Within DFT (PBEsol), CsFe2Sb2 (No. 139) is found to have a cell volume V of 240.2 Å³, a number of atoms in the cell of 10 and a volume per atom of 24.02 Å³.
PdCo2NiSi8 (No. 12) was studied in DFT (PBEsol), where its cell volume V equals 319.7 Å³ and its number of formula units Z equals 2.
Within DFT (r2SCAN), silver(I) perrhenate scheelite is found to have a cell volume V (24 atoms) of 333.6 Å³ and a volume per atom of 13.90 Å³.
Cs2Li2As (No. 166) was studied in r2SCAN+rVV10, where its cell volume V (hexagonal axes, 15 atoms) equals 586.4 Å³.
CdHgTe2 (No. 160) was studied in HISS, where its cell volume V (hexagonal axes) equals 832.0 Å³ and its number of formula units Z equals 6.
Within CHGNet 0.3.0+D3(BJ) (machine-learned potential), cubic perovskite potassium cadmium trifluoride is found to have a cell volume V of 87.14 Å³ and a number of atoms in the cell of 5.
Ta2ZnBr5Cl (No. 8) was studied in rev-vdW-DF2, where its cell volume V (18 atoms) equals 426.5 Å³.
BaTeF6 (No. 225) was studied in DFT (PBEsol), where its cell volume V (32 atoms) equals 799.1 Å³.
bismuth oxysulphide (No. 139) was studied in r2SCAN+rVV10, where its cell volume V equals 174.8 Å³ and its number of atoms in the cell equals 10.
CaMgC2N4 (No. 10) was studied in PET-OMAD-S (machine-learned potential), where its cell volume V (Z = 1) equals 99.53 Å³ and its volume per atom equals 12.44 Å³.
Within vdW-DF3-opt1, Hg2Zn3S5 (No. 160) is found to have a cell volume V (hexagonal axes) of 652.0 Å³ and a number of formula units Z of 3.
Within PET-OMAD-S (machine-learned potential), dibarium nitride (No. 166) is found to have a cell volume V (hexagonal axes) of 312.0 Å³ and a number of formula units Z of 3.
Within DFT (PBEsol), InAlS3 (No. 155) is found to have a cell volume V (hexagonal axes) of 583.6 Å³, a number of formula units Z of 6 and a volume per atom of 19.45 Å³.
V6CoPd (No. 200) was studied in DFT (r2SCAN), where its cell volume V equals 104.2 Å³ and its number of atoms in the cell equals 8.
SrAg2Al (No. 160) was studied in hybrid DFT (HSE06), where its cell volume V (hexagonal axes) equals 310.7 Å³ and its number of atoms in the cell equals 12.
MgCd2ZnO4 (No. 38) was studied in DFT (LDA), where its cell volume V (16 atoms) equals 214.9 Å³.
Ca2LaSbO6 (No. 14) was studied in DFT (r2SCAN), where its cell volume V equals 280.0 Å³ and its number of formula units Z equals 2.
Within r2SCAN+U, Ba2YUO6 (Fm-3m) is found to have a cell volume V of 669.6 Å³ and a number of atoms in the cell of 40.
IrOs2O6 (No. 136) was studied in DFT (PBEsol), where its cell volume V (Z = 2) equals 189.5 Å³.
Within DFT (r2SCAN), LiAlSn2O6 (No. 123) is found to have a cell volume V of 123.9 Å³ and a number of atoms in the cell of 10.
Ti5CuSb3 (No. 193) was studied in DFT (r2SCAN), where its cell volume V (Z = 2) equals 314.6 Å³.
Within DFT (r2SCAN), SrMg2Ga4Al (No. 166) is found to have a cell volume V (hexagonal axes) of 514.3 Å³ and a number of atoms in the cell of 24.
Rb2Sr2PbTe (No. 99) was studied in DFT (r2SCAN), where its cell volume V (6 atoms) equals 290.8 Å³.
B2 MnNi (Pm-3m) was studied in CHGNet 0.3.0 (machine-learned potential), where its cell volume V (Z = 1) equals 24.79 Å³ and its volume per atom equals 12.39 Å³.
ZrGe2SiO8 (No. 12) was studied in rigid-ion Morse (force field), where its cell volume V (Z = 2) equals 238.1 Å³.
Within r2SCAN+rVV10, CoCr3Te8 (No. 12) is found to have a cell volume V of 604.6 Å³, a number of formula units Z of 2 and a volume per atom of 25.19 Å³.
Within MACE-MPA-0 (machine-learned potential), Ge3Si3N8 (No. 9) is found to have a cell volume V of 652.9 Å³ and a number of formula units Z of 4.
Within PET-MAD-S 1.6+D3(BJ) (machine-learned potential), GaAlPSb (R3m) is found to have a cell volume V (hexagonal axes) of 289.2 Å³ and a number of formula units Z of 3.
Within DFT (r2SCAN), SrLaZn2Sn2 (No. 164) is found to have a cell volume V (6 atoms) of 164.3 Å³.
Within DFT (LDA), Mg4ZnCdSe6 (No. 12) is found to have a cell volume V of 474.3 Å³ and a number of atoms in the cell of 24.
Within DFT (r2SCAN), Ti5V2B12 (No. 71) is found to have a cell volume V of 326.8 Å³ and a number of formula units Z of 2.
Within DFT (PBEsol), Ga2Sb4P5As (No. 156) is found to have a cell volume V (12 atoms) of 319.9 Å³.